Within PBE, rock-salt KF is found to have a unit cell volume (8 atoms) of 158.5 Å³. Cu1 Ir2 Mg3 (#65) was studied in r2SCAN, where its unit cell volume equals 177.1 Å³, its number of formula units Z equals 2 and its volume per atom equals 14.76 Å³. B2 CsCl was studied in vdW-DF-cx, where its unit cell volume equals 67.92 Å³, its number of formula units Z equals 1 and its volume per atom equals 33.96 Å³. Ge1 Si3 Ti2 V2 (#47) was studied in PET-OMat-S (machine-learned potential), where its unit cell volume equals 113.7 Å³, its number of atoms in the cell equals 8 and its volume per atom equals 14.21 Å³.